Simulation summary

At the PBE+U level, Tl4Fe3CoO8 in P2 (remark: another spin order may be lower) shows a magnetic moment of 0.99 μB/formula unit.

At the r2SCAN+rVV10 level, La$_{2}$BCN in I4mm, tetragonal shows a magnetic moment of 0.00 μB/formula unit.

At the r2SCAN level, PbRuF$_{6}$ in P$\bar{1}$, triclinic shows a net magnetic moment of 2.0 μB per formula unit.

According to PBE, U$_{7}$Sn$_{2}$B$_{10}$ in P$\bar{3}$m1, trigonal has a net magnetic moment of 1.78 μB per formula unit.

According to PBEsol, Zr$_{4}$Nb$_{5}$Al$_{3}$ in Amm2, orthorhombic has a total magnetic moment per formula unit of 0.00 μB.

According to PBE, B$_{2}$O$_{2}$S in I4$_{1}$, tetragonal has a magnetic moment per formula unit of 0.00 μB.

At the r2SCAN+rVV10 level, BiSbSe4 in C2/m shows a total spin moment of 0.00 μB per formula unit.

According to r2SCAN, HfTiGe$_{2}$S$_{2}$ in P4/nmm, tetragonal has a net moment of 0.00 μB/formula unit.

According to r2SCAN, Cs$_{3}$HgF$_{6}$ in P2$_{1}$/c, monoclinic has a magnetic moment per formula unit of 0.00 μB.

According to r2SCAN+U+rVV10, SrLaFeO4 in I4mm has a total magnetic moment of 0.00 μB per formula unit.

At the r2SCAN+U level, Li$_{2}$Fe$_{4}$O$_{7}$ in P$\bar{1}$, triclinic shows a total magnetic moment of 0.00 μB per formula unit.

According to PBE, Cs$_{3}$As$_{5}$O$_{9}$ in P31m, trigonal has a total spin moment per formula unit of 0.00 μB.

At the r2SCAN level, Mn$_{3}$InB in Pm$\bar{3}$m, cubic shows a net magnetic moment of 9.98 μB/formula unit.

According to PBEsol, Mn2Au10AlIn in I4/mmm (remark: another spin order may be lower) has a total magnetic moment of 8.58 μB per formula unit.

At the r2SCAN level, Ti$_{2}$ReCoNiGa in P3m1, trigonal shows a magnetic moment of 1.14 μB per formula unit.

According to r2SCAN, Sc$_{3}$Se$_{3}$S in I4$_{1}$32, cubic has a total magnetization per formula unit of 0.00 Bohr magnetons.

According to WC, TaCoPtAl in F$\bar{4}$3m, cubic (remark: another spin order may be lower) has a total spin moment of 1.26 μB per formula unit.

According to r2SCAN, LiRh$_{3}$O$_{6}$ in Pnnm, orthorhombic has a total magnetic moment of 2.0 μB/formula unit.

At the r2SCAN+rVV10 level, Ag2MgGeS4 in Pmn21 shows a total magnetic moment of 0.00 μB/formula unit.

At the r2SCAN level, Th$_{2}$NiPt in Amm2, orthorhombic shows a total spin moment of 0.00 μB per formula unit.

According to r2SCAN, Hf$_{2}$Nb$_{5}$C$_{5}$ in P$\bar{1}$, triclinic has a net moment per formula unit of 0.00 μB.

According to r2SCAN+rVV10, SnMoN$_{2}$ in Pmn2$_{1}$, orthorhombic has a total magnetic moment of 0.00 μB/formula unit.

At the r2SCAN level, EuSiF$_{6}$ in R$\bar{3}$, rhombohedral (remark: the magnetic order is undecided) shows a total spin moment per formula unit of 7.00 μB.

At the r2SCAN level, Th$_{2}$MgGa$_{2}$ in P4/mbm, tetragonal shows a total spin moment of 0.00 μB/formula unit.

According to r2SCAN-L, NiCo$_{3}$Al$_{2}$ in P4/mmm, tetragonal (remark: another spin order may be lower) has a magnetic moment of 2.46 μB per formula unit.

According to vdW-DF3-opt2, 2-MnP$_{4}$ has a total magnetic moment per formula unit of 0.00 μB.

According to N12, MnNi2Ga3 in P4/mmm has a total magnetic moment of 2.20 μB per formula unit.

According to r2SCAN+rVV10, BaY$_{3}$Te$_{4}$ in P6$_{3}$mc, hexagonal has a total magnetization per formula unit of 0.00 Bohr magnetons.

At the r2SCAN level, Ce2Lu10Pt3Al2Sn7O42 in P-3m1 shows a net moment per formula unit of 0.00 μB.

At the PBE level, Li$_{4}$PbO$_{4}$ in Cmcm, orthorhombic shows a magnetic moment per formula unit of 0.00 μB.

According to r2SCAN+rVV10, BaPd$_{2}$Bi$_{2}$ in P4/nmm, tetragonal has a total magnetization per formula unit of 0.00 Bohr magnetons.

According to r2SCAN, LuFe$_{4}$As$_{2}$ in P4$_{2}$/mnm, tetragonal has a net moment per formula unit of 10.52 μB.